[PBEsol+DMFT] AlTi4N2O in Amm2: coefficient of the T-linear term in the electronic heat capacity = 12.088 mJ/(mol K²)
[DFT-r2SCAN] AlSrGeH in P3m1: vibrational entropy at 50 K = 10.8 J/(mol K), vibrational entropy at 100 K = 34.8 J/(mol K), vibrational entropy at 200 K = 73.6 J/(mol K), vibrational entropy at 298 K = 101.2 J/(mol K), vibrational entropy at 600 K = 158.8 J/(mol K), vibrational entropy at 1000 K = 206.0 J/(mol K)
[DFT-r2SCAN] In2NiY in Cmcm: convex hull distance ΔE_hull = 0.0 meV per atom, crystal binding energy relative to isolated atoms = 3.93 eV/atom, electronic DOS g(E_F) = 0.41 per eV per atom, bare electronic specific heat coefficient γ = 3.88 mJ/(mol K²), crystallographic density D_x = 7.61 g cm⁻³
[PBEsol+DMFT] Ga3RuSc3Ge2 in P-62m: coefficient of the T-linear term in the electronic heat capacity = 6.066 mJ/(mol K²)